Cs4CoCl6 (Cc, monoclinic) was studied in r2SCAN+U+rVV10, where its formation energy relative to the convex hull equals 66 meV per atom and its density equals 3.31 g cm⁻³.
Within DFT (r2SCAN), Na2HfTe3O12 (R-3m, rhombohedral) is found to have a formation energy relative to the convex hull of 29 meV per atom, an E_coh of 4.41 eV per atom, a density of 4.87 g cm⁻³ and a DFT+SOC formation energy of -1.653 eV per atom.
C18H8Cl2F3N5O2 (P-1, triclinic) was studied in r2SCAN+rVV10, where its formation energy relative to the convex hull equals 402 meV per atom, its E_coh equals 5.20 eV per atom and its density equals 1.70 g cm⁻³.
As measured, Ca2BN2Cl (orthorhombic) has a density of 2.5 g/cm³ (from X-ray cell). Ca2BN2Cl (R-3m) was studied in DFT (r2SCAN), where its formation energy relative to the convex hull equals 0.0 meV per atom, its E_coh equals 5.29 eV per atom and its density equals 2.44 g cm⁻³.
MgIn2Se4 (P-1, triclinic) was studied in r2SCAN+rVV10, where its formation energy relative to the convex hull equals 0.0 meV per atom, its E_coh equals 3.48 eV per atom and its density equals 4.96 g cm⁻³.
Within r2SCAN+U+rVV10, KTlMoCl6 (P-31c, trigonal) is found to have a formation energy relative to the convex hull of 87 meV per atom, a density of 3.34 g cm⁻³ and a DFT+SOC formation energy of -1.327 eV per atom.
Within r2SCAN+rVV10, Cs2Pd3ThS6 (Fmmm, orthorhombic) is found to have a formation energy relative to the convex hull of 0.0 meV per atom, an E_coh of 4.57 eV per atom, a density of 5.23 g cm⁻³ and a DFT+SOC formation energy of -1.260 eV per atom.
half-Heusler TiPtSn was studied in DFT (r2SCAN), where its formation energy relative to the convex hull equals 0.0 meV per atom, its E_coh equals 5.48 eV per atom, its density equals 10.14 g cm⁻³ and its DFT+SOC formation energy equals -0.931 eV per atom.
Within r2SCAN+U+rVV10, HgMnCl6 (R-3m) is found to have a formation energy relative to the convex hull of 145 meV per atom, a density of 2.77 g cm⁻³ and a DFT+SOC formation energy of -0.766 eV per atom.
Within DFT (r2SCAN), TlPdRhF6 (P312, trigonal) is found to have a formation energy relative to the convex hull of 26 meV per atom, an E_coh of 3.59 eV per atom, a density of 5.52 g cm⁻³ and a DFT+SOC formation energy of -1.690 eV per atom.
Na4ZnTeO6 (C2, monoclinic) was studied in DFT (r2SCAN), where its formation energy relative to the convex hull equals 0.0 meV per atom, its E_coh equals 3.79 eV per atom, its density equals 4.60 g cm⁻³ and its DFT+SOC formation energy equals -1.693 eV per atom.
Within r2SCAN+U, Pb2MnAlO2(BO3)2 (P2_1/c, monoclinic) is found to have a formation energy relative to the convex hull of 0.0 meV per atom, a density of 6.32 g cm⁻³ and a DFT+SOC formation energy of -2.332 eV per atom.
K2Na3TlBr6 (C2/m, monoclinic) was studied in r2SCAN+rVV10, where its formation energy relative to the convex hull equals 19 meV per atom, its E_coh equals 3.07 eV per atom, its density equals 3.80 g cm⁻³ and its DFT+SOC formation energy equals -1.684 eV per atom.
Within DFT (r2SCAN), BaSrGe (P4/nmm) is found to have a formation energy relative to the convex hull of 35 meV per atom, an E_coh of 3.20 eV per atom and a density of 4.37 g cm⁻³.
Within r2SCAN+rVV10, Rb3Bi2PuTe6 (C2/m, monoclinic) is found to have a formation energy relative to the convex hull of 2 meV per atom, an E_coh of 3.16 eV per atom, a density of 6.06 g cm⁻³ and a DFT+SOC formation energy of -0.912 eV per atom.
In the lab, Cs2BaI4 (phase not stated) shows a density of 4.5 g/cm³ (Eu-doped). Cs2BaI4 (C2/m, monoclinic) was studied in r2SCAN+rVV10, where its formation energy relative to the convex hull equals 49 meV per atom, its E_coh equals 3.26 eV per atom, its density equals 4.28 g cm⁻³ and its DFT+SOC formation energy equals -1.875 eV per atom.
Within r2SCAN+U, MnFeO(BO3) (Pnma, orthorhombic) is found to have a formation energy relative to the convex hull of 10 meV per atom and a density of 4.32 g cm⁻³.
Within r2SCAN+rVV10, C18H32N8O6PtS4 (P-1, triclinic) is found to have a formation energy relative to the convex hull of 190 meV per atom, an E_coh of 4.44 eV per atom, a density of 1.94 g cm⁻³ and a DFT+SOC formation energy of -0.276 eV per atom.
Pr3Si6N11 (P4bm, tetragonal) was studied in DFT (r2SCAN) (remark: 4f levels left out), where its formation energy relative to the convex hull equals 0.0 meV per atom and its density equals 4.96 g cm⁻³.
Zn2SeS (P3m1, trigonal) was studied in DFT (r2SCAN), where its formation energy relative to the convex hull equals 16 meV per atom, its E_coh equals 3.01 eV per atom and its density equals 4.75 g cm⁻³.
NICl (P2_1/c, monoclinic) was studied in r2SCAN+rVV10, where its formation energy relative to the convex hull equals 37 meV per atom, its E_coh equals 2.67 eV per atom, its density equals 3.08 g cm⁻³ and its DFT+SOC formation energy equals -0.154 eV per atom.
In the lab, Sc2O3 (Ia-3) shows a cohesive energy of 7.07 eV per atom (heats of formation) and a density of 3.86 g/cm³ (cubic). cubic Sc2O3 was studied in DFT (r2SCAN), where its formation energy relative to the convex hull equals 0.0 meV per atom, its E_coh equals 7.17 eV per atom and its density equals 3.85 g cm⁻³.
Within DFT (r2SCAN), MgTiN2 (R-3m, rhombohedral) is found to have a formation energy relative to the convex hull of 0.0 meV per atom, an E_coh of 5.56 eV per atom and a density of 4.26 g cm⁻³.
Within r2SCAN+U+rVV10, FeCrO2F2 (Pmm2, orthorhombic) is found to have a formation energy relative to the convex hull of 64 meV per atom and a density of 4.53 g cm⁻³.
K8P2Po (Immm, orthorhombic) was studied in r2SCAN+rVV10, where its formation energy relative to the convex hull equals 9 meV per atom, its E_coh equals 2.09 eV per atom, its density equals 2.55 g cm⁻³ and its DFT+SOC formation energy equals -0.531 eV per atom.
Within r2SCAN+rVV10, YInGeS4 (P2_1, monoclinic) is found to have a formation energy relative to the convex hull of 113 meV per atom, an E_coh of 4.46 eV per atom and a density of 3.93 g cm⁻³.
Y8Cu7MgO20 (P1, triclinic) was studied in r2SCAN+U, where its formation energy relative to the convex hull equals 30 meV per atom and its density equals 5.28 g cm⁻³.
Within r2SCAN+rVV10, KSmS2 (R-3m, rhombohedral) (remark: 4f levels left out) is found to have a formation energy relative to the convex hull of 0.0 meV per atom and a density of 3.96 g cm⁻³.
Cd4BeTe5 (I-4) was studied in r2SCAN+rVV10, where its formation energy relative to the convex hull equals 11 meV per atom, its E_coh equals 2.67 eV per atom, its density equals 5.75 g cm⁻³ and its DFT+SOC formation energy equals -0.486 eV per atom.
Cs2RbHgCl5 (Cmc2_1, orthorhombic) was studied in r2SCAN+rVV10, where its formation energy relative to the convex hull equals 43 meV per atom, its E_coh equals 2.90 eV per atom, its density equals 4.02 g cm⁻³ and its DFT+SOC formation energy equals -1.824 eV per atom.
Within r2SCAN+rVV10, Cs10PdP4S16 (P4_2/mmc, tetragonal) is found to have a formation energy relative to the convex hull of 0.0 meV per atom, an E_coh of 3.59 eV per atom and a density of 3.48 g cm⁻³.
Within DFT (r2SCAN), TlPuV2O8 (C2/m) is found to have a formation energy relative to the convex hull of 43 meV per atom, an E_coh of 5.59 eV per atom, a density of 5.21 g cm⁻³ and a DFT+SOC formation energy of -2.478 eV per atom.